Task: estimate the r2SCAN meta-GGA result for CsClO4 (space group No. 125).
Answer: density 3.29 g/cm³, energy above competing phases 48 meV/atom and cohesive energy 2.94 eV/atom
In experiments on CsClO4 (orthorhombic, Pnma), the density is 3.327 g/cm³ (277 K).

Q: What does r2SCAN+U give for ordered W0.6Mo0.4F3 (space group No. 166)?
A: The density is 4.87 g/cm³ and the energy above competing phases is 29 meV/atom.

Q: What does r2SCAN meta-GGA give for Sc3BCl3 (space group Pm-3m)?
A: The density is 3.22 g/cm³, the energy above competing phases is 154 meV/atom, the cohesive energy is 4.74 eV/atom and the states at Fermi level is 0.26 per eV per atom.

Q: What does r2SCAN meta-GGA give for Zr3Y2O9 (space group No. 1)?
A: The density is 5.64 g/cm³, the energy above competing phases is 48 meV/atom and the cohesive energy is 7.41 eV/atom.

Q: What does r2SCAN+U give for CoBeBaO4 (space group No. 173)?
A: The density is 4.59 g/cm³ and the energy above competing phases is 113 meV/atom.

Q: What does r2SCAN meta-GGA give for Mn6TiGe6 (space group No. 35)?
A: The density is 7.04 g/cm³, the energy above competing phases is 105 meV/atom, the cohesive energy is 3.79 eV/atom and the states at Fermi level is 0.48 per eV per atom.

Task: estimate the DFT (PBE) result for LiGeF3 (space group No. 186).
Answer: density 3.19 g/cm³, energy above competing phases 8 meV/atom and cohesive energy 4.20 eV/atom

Task: estimate the r2SCAN+U result for CoCuBi4O8 (space group No. 2).
Answer: density 8.87 g/cm³ and energy above competing phases 62 meV/atom

Q: What does r2SCAN meta-GGA give for RaZn2P2 (space group Pnma)?
A: The density is 6.31 g/cm³, the energy above competing phases is 7 meV/atom and the cohesive energy is 3.00 eV/atom.

Q: What does r2SCAN meta-GGA give for TaNbN3 (space group Pnma)?
A: The density is 10.52 g/cm³, the energy above competing phases is 61 meV/atom, the cohesive energy is 6.94 eV/atom and the states at Fermi level is 0.24 per eV per atom.

Q: What does r2SCAN meta-GGA give for Ra2N4C (space group No. 12)?
A: The density is 5.83 g/cm³, the energy above competing phases is 21 meV/atom, the cohesive energy is 4.93 eV/atom and the states at Fermi level is 0.20 per eV per atom.

Q: What does r2SCAN+U give for CrGeO4 (space group No. 65)?
A: The density is 5.51 g/cm³, the energy above competing phases is 35 meV/atom and the states at Fermi level is 0.08 per eV per atom.

Task: estimate the r2SCAN+rVV10 result for Li2CdI4 (space group I-42m).
Answer: density 4.21 g/cm³, energy above competing phases 17 meV/atom and cohesive energy 2.55 eV/atom

Q: What does r2SCAN meta-GGA give for BaSrHf2O6 (space group I-42m)?
A: The density is 7.96 g/cm³ and the cohesive energy is 7.00 eV/atom.

Task: estimate the r2SCAN meta-GGA result for Ti4K3F18 (space group No. 146).
Answer: density 2.90 g/cm³, energy above competing phases 24 meV/atom, cohesive energy 5.06 eV/atom and states at Fermi level 0.36 per eV per atom

Task: estimate the r2SCAN meta-GGA result for black As.
Answer: density 5.05 g/cm³, energy above competing phases 0 meV/atom and cohesive energy 2.87 eV/atom
Experiment gives it a density of 5.577 g/cm³ (arsenolamprite (orthorhombic, black phosphorus type), calculated from X-ray cell, natural mineral). Experiment gives As (R-3m) a cohesive energy of 302.5 kJ/mol.

Task: estimate the DFT (PBE) result for Ga3La (space group No. 194).
Answer: density 6.59 g/cm³, energy above competing phases -30 meV/atom, cohesive energy 3.63 eV/atom and states at Fermi level 0.32 per eV per atom

Task: estimate the r2SCAN meta-GGA result for sulvanite-type TaCu3Se4.
Answer: density 6.27 g/cm³, energy above competing phases -90 meV/atom and cohesive energy 4.32 eV/atom

Task: estimate the r2SCAN meta-GGA result for B2AsP (space group No. 115).
Answer: density 4.19 g/cm³, energy above competing phases 31 meV/atom and cohesive energy 4.94 eV/atom

Q: What does DFT (PBE) give for LiB5S2 (space group No. 97)?
A: The density is 2.22 g/cm³ and the cohesive energy is 5.18 eV/atom.

Q: What does vdW-DF3-opt2 give for 1T-TiSeS (space group No. 156)?
A: The density is 4.40 g/cm³, the energy above competing phases is -3 meV/atom and the states at Fermi level is 0.23 per eV per atom.

Task: estimate the r2SCAN+rVV10 result for TlF3 (space group No. 82).
Answer: density 9.09 g/cm³, energy above competing phases 78 meV/atom and cohesive energy 3.24 eV/atom
In experiments on TlF3 (Pnma), the density is 8.65 g/cm³ (298 K).

Task: estimate the r2SCAN meta-GGA result for NiK2Sb2 (space group No. 63).
Answer: density 4.04 g/cm³, energy above competing phases 27 meV/atom and cohesive energy 2.73 eV/atom

Q: What does DFT (PBE) give for CrNiCsCl6 (space group No. 216)?
A: The density is 3.31 g/cm³, the energy above competing phases is 223 meV/atom and the cohesive energy is 3.04 eV/atom.

Q: What does r2SCAN meta-GGA give for Cd2Ba (space group No. 74)?
A: The density is 6.30 g/cm³, the cohesive energy is 1.77 eV/atom and the states at Fermi level is 0.58 per eV per atom.

Task: estimate the r2SCAN+rVV10 result for Ag2GeBr6 (space group C2/m).
Answer: density 5.18 g/cm³, energy above competing phases 97 meV/atom and cohesive energy 2.61 eV/atom

Q: What does r2SCAN+U+rVV10 give for CoO2 (space group I-42d)?
A: The density is 2.94 g/cm³.

Q: What does DFT (PBEsol) give for Al2RuCo (space group No. 123) (1 + 1 superlattice)?
A: The density is 7.225 g/cm³, the mean distance to the nearest neighbour is 2.505 Å, the lattice constant a is 2.914 Å, the lattice constant c is 5.792 Å, the mean distance from Ru to its 8 nearest neighbours is 2.546 Å and the mean distance from Co to its 8 nearest neighbours is 2.492 Å.

Task: estimate the r2SCAN meta-GGA result for Mg2Rh2Al (space group Immm).
Answer: density 5.66 g/cm³, energy above competing phases 155 meV/atom, cohesive energy 4.17 eV/atom and states at Fermi level 0.28 per eV per atom

Task: estimate the DFT (PBE) result for YNaO2 (space group No. 166).
Answer: density 4.22 g/cm³, energy above competing phases -106 meV/atom and cohesive energy 5.67 eV/atom

Q: What does r2SCAN meta-GGA give for AlSbO4 (space group No. 13)?
A: The density is 5.89 g/cm³ and the cohesive energy is 5.22 eV/atom.

Q: What does r2SCAN+rVV10 give for AgLaSb2 (space group No. 129)?
A: The density is 7.70 g/cm³, the energy above competing phases is -63 meV/atom, the cohesive energy is 4.11 eV/atom and the states at Fermi level is 0.17 per eV per atom.